Computed values

Ru2V3 [#123], (110)-plane biaxial strain: -1% by DFT-PBEsol (remark: doubtful) -> E(ε) − E(0) 3.596 meV atom⁻¹
V2Ba3O8 [#166] by DFT-r2SCAN -> shear elastic modulus 35.1 GPa, elastic modulus 91.7 GPa, ν 0.31, mass per unit volume 5.16 g/cm^3, K 77.9 GPa, universal anisotropy factor AU 0.29; vs expt.: density = 5.14 g/cm³
Ga2Au3 [#62] by DFT-r2SCAN -> average volume per atom 18.0 Å3/atom
C18H12N2S2 [#5] by GLLB-SC -> computed minimum direct energy gap 4.311 eV
Zr2TiN [Immm], neutral H interstitial, 36-atom cell, from the pure elements by PET-OMat-S (machine-learned potential) -> formation energy -0.76 eV
baddeleyite-type HfO2, Mg_Hf-S_O by DFT-HSE06 (remark: Mg_Hf–S_O(+4) may not be converged) -> metastable trap level Et − Ev (3+/4+) 2.10 eV, metastable trap depth Ec − Et (3+/4+) 3.59 eV
ULa3K3Se8 [#166] by r2SCAN+rVV10 -> energy above hull (E_hull) 32 meV atom⁻¹, cohesive energy 4.84 eV per atom, mass per unit volume 4.65 g/cm^3, E_form (SOC) -1.968 eV per atom
Sr2AsI [#166], uniaxially strained by +3% along [1-100], zero transverse strain by CHGNet 0.3.0+D3(BJ) (machine-learned potential) -> lowest q = 0 optical phonon frequency ν_opt (minus sign if imaginary) 57.11 cm⁻¹
K4Np3VTe8 [R-3m] by r2SCAN+rVV10 -> neptunium 6d density of states at the Fermi energy per eV per neptunium atom 0.063, neptunium 5f density of states at the Fermi energy per eV per neptunium atom 0.28, vanadium 3d density of states at the Fermi energy per eV per vanadium atom 3.50, tellurium 5s density of states at the Fermi energy per eV per tellurium atom 0.002, tellurium 5p density of states at the Fermi energy per eV per tellurium atom 0.17
Co2CdP2 [#139] by DFT (LDA) -> computed electronic band gap 0.00 eV
ordered LaAl0.75In0.25O [#107] by DFT-r2SCAN -> average volume per atom 22.9 Å3/atom
Zr2Se [#194] by DFT-r2SCAN -> lowest q = 0 optical phonon frequency ν_opt (minus sign if imaginary) 82.04 cm⁻¹
NaCl [#160], with the lattice vectors of AgCl by DFT-PBEsol -> C11 31.72 GPa, C12 35.65 GPa, C13 34.41 GPa, C33 27.07 GPa, C44 -0.78 GPa
Fe4VMg [#216] by DFT-r2SCAN -> m(Mg) -0.13 μ_B, m(V) -2.42 μ_B, m(Fe) 2.59 μ_B
Ba8In2Ge [C2/m] by DFT-r2SCAN -> mean Bader basin volume V_Bader of Ba 38.8 Å^3, mean Bader basin volume V_Bader of In 65.3 Å^3, mean Bader basin volume V_Bader of Ge 57.5 Å^3
La4CmN5 [#79] by DFT-r2SCAN -> electron density-of-states effective mass 0.34 m_0, effective density of states for electrons at T = 300 K 4.9e+18 cm^-3, energy difference from the first conduction band to the next with the same spin 1.09 eV, hole effective mass 0.69 m_0, density-of-states mass md* for holes 1.9 m_0, valence-band effective DOS at 300 K 6.6e+19 cm^-3
Sn2V5Nb [#115] by DFT-r2SCAN -> maximum sphere-projected spin moment 1.42 μ_B, splitting between spin-up and spin-down bands averaged over the top 1 eV of filled states 0.025 eV, average spin splitting in the lowest 1 eV of unoccupied states 0.035 eV, min E(other magnetic orders) − min E(altermagnetic orders) -7.3 meV per magnetic atom
Al (100)/LiC (011), coincidence cell 4 by r2SCAN+rVV10 with HSE06 band edges (remark: this method failed a lab check: a barrier's change between two metals on one substrate) -> Schottky barrier Φn 0.834 eV, Schottky barrier Φp 3.81 eV
Sc2HgSe2Te2 [#5], (001)-plane biaxial strain: -1.5% by DFT-PBEsol -> lowest q = 0 optical phonon frequency ν_opt (minus sign if imaginary) 22.54 cm⁻¹
BiNiO3 [P-1] by r2SCAN+U -> pressure coefficient of the highest-frequency mode 2.5 cm-1/GPa, Grueneisen coefficient of the highest-lying vibrational mode 0.53, lowest Grüneisen parameter among modes from 50 cm-1 upward -2.1, incompressibility 120 GPa
NbTiSi4 [#2] by DFT-r2SCAN -> mass per unit volume 4.805 g/cm^3, average nearest-neighbor distance 2.491 angstrom, lattice parameter along the a axis 5.039 angstrom, unit-cell parameter b 5.041 angstrom, c-axis lattice parameter 7.112 angstrom, mean Nb–neighbor distance (10 nearest neighbors) 2.688 angstrom
Hf2Ca3Ge [#11] by DFT-r2SCAN -> largest site-resolved magnetic moment 0.41 μ_B, volume magnetization μ0M 0.02 T, abs((N_↑ − N_↓)/(N_↑ + N_↓)) at EF 7 %
Cu2Bi2O2TeS [#99] by r2SCAN + SOC (remark: The undoped crystal's own electrons and holes change the coefficient by 10 μV/K or more up to 10²⁰ per cm³ at 300 K, up to 10²⁰ at 600 K and up to 10²¹ at 900 K, and the second set's often at heavier doping and lower temperature too. Those values hang on the gap, and on giving electrons and holes the same relaxation time. r2SCAN usually makes a gap too narrow. HSE06 gives these bands a gap of 0.27 eV) -> undoped electrical conductivity over relaxation time at 300 K 1.4 ×10¹⁸ per Ω m s, undoped electrical conductivity over relaxation time at 600 K 5.8 ×10¹⁸ per Ω m s, undoped electrical conductivity over relaxation time at 900 K 11 ×10¹⁸ per Ω m s
Ti3AlN4 [#221] by DFT-r2SCAN -> ΔHf -1.70 eV per atom
Au2SbS2 [#12] by r2SCAN+rVV10 -> electron effective mass at 7° from the a axis 0.13 m_0, electron m* at 7° relative to the a–b plane normal 0.49 m_0, electron effective mass along [010] 21 m_0
KInB2F8 [#147] by DFT-r2SCAN -> mean Bader basin volume V_Bader of K 19.8 Å^3, mean Bader basin volume V_Bader of In 29.0 Å^3, mean Bader basin volume V_Bader of B 1.0 Å^3, mean Bader basin volume V_Bader of F 16.3 Å^3
NiRuSc2 [#123], at 10 gigapascals by DFT-r2SCAN -> lowest q = 0 optical phonon frequency ν_opt (minus sign if imaginary) 156.6 cm⁻¹
Se0.58Sb0.35Ag0.07 glass by r2SCAN+rVV10 (remark: a learned potential made the glass) -> isochoric specific heat capacity from harmonic phonons at 100 K 0.202 J/g·K, isochoric specific heat capacity from harmonic phonons at 150 K 0.230 J/g·K, isochoric specific heat capacity from harmonic phonons at 200 K 0.242 J/g·K, isochoric specific heat capacity from harmonic phonons at 250 K 0.248 J/g·K, isochoric specific heat capacity from harmonic phonons at 300 K 0.252 J/g·K, isochoric specific heat capacity from harmonic phonons at 400 K 0.255 J/g·K
Mg2Y4C [#65] by DFT-r2SCAN -> reflectance at 450 nm 46 %, reflectance at 550 nm 51 %, reflectance at 633 nm 48 %, reflectance at 650 nm 49 %
Li2CaNpCl8 [P-1] by r2SCAN+U -> modulus of the Np atomic spin moment with SO coupling 2.72 μ_B, net spin magnetisation including spin-orbit coupling 2.87 μB per formula unit
LiSr2Al(CN2)4 [C2/c] by DFT-r2SCAN -> electron density-of-states effective mass 0.94 m_0, effective density of states for electrons at T = 300 K 2.3e+19 cm^-3, energy difference between the first and second conduction bands 0.65 eV, hole effective mass 2.3 m_0, density-of-states mass md* for holes 3.7 m_0, valence-band effective DOS at 300 K 1.8e+20 cm^-3
Sn3Co [#11] by DFT-r2SCAN -> cobalt 3d density of states at the Fermi energy per eV per cobalt atom 0.57, tin 5s density of states at the Fermi energy per eV per tin atom 0.059, tin 5p density of states at the Fermi energy per eV per tin atom 0.21